Simulation summary

Gd4C2Br3 (Pnma) | r²SCAN | Weiss constant θ 155 K